Computed values

alpha-ZrNI (Pmmn), p-type transport by HSE06 with spin–orbit coupling → maximum power factor divided by relaxation time at 300 K 17 ×10¹⁰ W/(m K² s), maximum power factor divided by relaxation time at 600 K 50 ×10¹⁰ W/(m K² s), maximum power factor divided by relaxation time at 900 K 82 ×10¹⁰ W/(m K² s)
Zr5Sn3 (P63/mcm) by r2SCAN → average on-site harmonic force constant for zirconium 142 N/m, average on-site harmonic force constant for tin 158 N/m
Tl$_{3}$CeU$_{2}$Te$_{6}$ (C2/m) by HSE06 → calculated band gap 1.38 eV
MgPd$_{5}$Al$_{2}$ (Pbam) by r2SCAN → ΔH$_{f}$ -0.76 eV/atom